{"compound": "AlTaO₄", "space_group": "P4̄m2, tetragonal", "method": "DFT-LDA", "unit cell volume [Å³]": 56.90, "number of atoms in the cell": 6}
{"compound": "SrZrSb₂", "space_group": "R3̄m, rhombohedral", "method": "DFT (PBEsol)", "unit cell volume (hexagonal axes) [Å³]": 347.8, "number of atoms in the cell": 12}
{"compound": "Cs₃RbTe₂Cl₈Br₄", "space_group": "P4̄m2, tetragonal", "method": "PET-MAD-S 1.6 (machine-learned potential)", "unit cell volume (18 atoms) [Å³]": 607.0, "volume per atom [Å³]": 33.72}
{"compound": "WGeSi", "space_group": "P4/mmm, tetragonal", "method": "SevenNet-l3i5 (machine-learned potential)", "unit cell volume [Å³]": 87.49, "number of formula units Z": 2}
{"compound": "Rb₅DyO₄", "space_group": "Pmmn, orthorhombic", "method": "r2SCAN meta-GGA", "unit cell volume [Å³]": 502.2, "number of atoms in the cell": 20}
{"compound": "rock-salt SrS", "space_group": "Fm3̄m, cubic", "method": "DFT (PBEsol)", "unit cell volume (Z = 4) [Å³]": 212.7, "volume per atom [Å³]": 26.59}
{"compound": "AcHCl₂", "space_group": "P6₃/mmc, hexagonal", "method": "rev-vdW-DF2", "unit cell volume (8 atoms) [Å³]": 195.4}
{"compound": "InGa₃O₆", "space_group": "Cm, monoclinic", "method": "SevenNet-l3i5 (machine-learned potential)", "unit cell volume [Å³]": 246.5, "number of formula units Z": 2}
{"compound": "C8H8O2Se2", "space_group": "P-1", "method": "HSE06+D3", "unit cell volume [Å³]": 227.1, "number of atoms in the cell": 20}
{"compound": "BAlSb₂", "space_group": "P3m1, trigonal", "method": "r2SCAN meta-GGA", "unit cell volume [Å³]": 94.63, "number of formula units Z": 1, "volume per atom [Å³]": 23.66}
{"compound": "La₂Cu₃CdSn₄", "space_group": "P4̄m2, tetragonal", "method": "MS2", "unit cell volume [Å³]": 219.1, "number of formula units Z": 1}
{"compound": "Ca2La2Ru", "space_group": "P4/mmm", "method": "vdW-DF-C09", "unit cell volume [Å³]": 169.4, "number of atoms in the cell": 5}
{"compound": "ScHfSb", "space_group": "I4/mmm, tetragonal", "method": "r2SCAN meta-GGA", "unit cell volume [Å³]": 272.4, "number of formula units Z": 4}
{"compound": "BaPbSn₂O₆", "space_group": "Cm, monoclinic", "method": "r2SCAN meta-GGA", "unit cell volume (Z = 2) [Å³]": 278.4}
{"compound": "Cd4Se3S", "space_group": "Pmn21", "method": "HSE06+D3", "unit cell volume [Å³]": 430.2, "number of formula units Z": 2, "volume per atom [Å³]": 26.89}
{"compound": "KScO₂", "space_group": "Fd3̄m, cubic", "method": "r2SCAN meta-GGA", "unit cell volume [Å³]": 860.2, "number of formula units Z": 16, "volume per atom [Å³]": 13.44}